Computed values

O6 Sn1 Te2 (P2$_1$/c, #14) | PBE | cell volume V (18 atoms): 342.2 Å³